DFT results

1. Mn2CoNi in Fm-3m: DFT-r2SCAN unit-cell volume 191.5 Å³, number of formula units Z 4, volume per atom 11.97 Å³
2. rhombohedral GaInAsSb in No. 160: PET-OMat-S (machine-learned potential) conventional cell volume (hexagonal axes) 362.2 Å³, number of formula units Z 3, volume per atom 30.19 Å³
3. La3Ga4 in Immm: DFT-HSE06 unit cell volume 371.4 Å³, number of formula units Z 2
4. ilmenite-type CuVO3 in No. 148: MACE-MPA-0 (machine-learned potential) unit cell volume (hexagonal axes) 315.6 Å³, number of atoms in the cell 30
5. monoclinic Au8Al in No. 12: DFT-PBEsol volume of the unit cell (Z = 2) 306.3 Å³, volume per atom 17.02 Å³
6. tetragonal FrCsAt2 in No. 123: optB86b-vdW unit-cell volume (Z = 1) 203.6 Å³, volume per atom 50.91 Å³
7. trigonal Mg3Hg3Se4Te2 in No. 156: PET-MAD-S 1.6 (machine-learned potential) cell volume V (Z = 1) 362.0 Å³
8. tetragonal MgIn2GeN4 in No. 121: vdW-DF2 unit cell volume 236.2 Å³, number of formula units Z 2